DFT results

1. TiPdIn2 [Cmcm, #63]: DFT (r2SCAN) field gradient Vzz (Ti) 0.49 ×10²¹ V/m², field gradient's asymmetry (Ti) 0.78, quadrupole coupling size (Ti) 2.92 MHz, highest NQR line (Ti) 0.586 MHz, field gradient Vzz (Pd) -1.94 ×10²¹ V/m², field gradient's asymmetry (Pd) 0.55
2. HfPN3 [C2/c], at 600 K: DFT (r2SCAN) lattice thermal conductivity 4.4 W/(m K), isotopically pure lattice thermal conductivity 4.4 W/(m K), lattice thermal conductivity in 100 nm grains 3.4 W/(m K), lattice thermal diffusivity 1.3 mm²/s, isochoric heat capacity 3.29 MJ/(m³ K), heat capacity weighted anharmonic linewidth percent of frequency 2.7
3. C10H17Cl3CuN4O [P-1, #2]: hybrid DFT (HSE06) theoretical least direct gap 3.21 eV
4. Cd8SeTe7 [P-4m2]: Stillinger-Weber (force field) volume 33.1 Å³/atom
5. K2ZrGe2O7 [C2/c, #15], N-for-O substitution, site 4e at 0 0.14 0.25: r²SCAN with HSE06 band edges (remark: further charges may be stable) transition level above valence band (+3/0) 1.56 eV, transition level below conduction band (+3/0) 4.38 eV, transition level above valence band (0/-1) 2.36 eV, transition level below conduction band (0/-1) 3.58 eV
6. Hf2IrCu [Fm-3m]: DFT (r2SCAN) states at the Fermi level 0.65 per eV per atom
7. CsVP2O7 [P21/c, #14]: r²SCAN+U elastic constant (C44) 32.7 GPa, elastic constant (C55) 41.9 GPa, elastic constant (C66) 63.5 GPa, elastic constant (C15) -0.6 GPa, elastic constant (C25) 5.3 GPa, elastic constant (C35) 1.9 GPa
8. barium hydride iodide (BaHI) [P4/nmm, #129], p-type carriers: HSE06 with spin–orbit coupling Seebeck coefficient at 300 K (doping 1e+18 per cm³) 444 μV/K, Seebeck coefficient at 300 K (doping 1e+19 per cm³) 251 μV/K, Seebeck coefficient at 300 K (doping 1e+20 per cm³) 95 μV/K, Seebeck coefficient at 300 K (doping 1e+21 per cm³) 51 μV/K
9. BaSrPtGe [R3m, #160]: DFT (r2SCAN) phonon-limited resistivity at 300 K 70.3 μΩ cm
10. Y3Au2Al7 [R-3m, #166]: DFT (r2SCAN) formation energy -0.65 eV/atom
11. HoNbO4 [C2/c]: DFT (r2SCAN) elastic constant (C44) 57.8 GPa, elastic constant (C55) 89.9 GPa, elastic constant (C66) 57.9 GPa, elastic constant (C15) 27.0 GPa, elastic constant (C25) -3.4 GPa, elastic constant (C35) -26.7 GPa
12. InGa5AlSb7 [R3m, #160]: PET-MAD-S 1.6 (machine-learned potential) lowest optical phonon at the zone centre (negative if imaginary) 23.55 cm⁻¹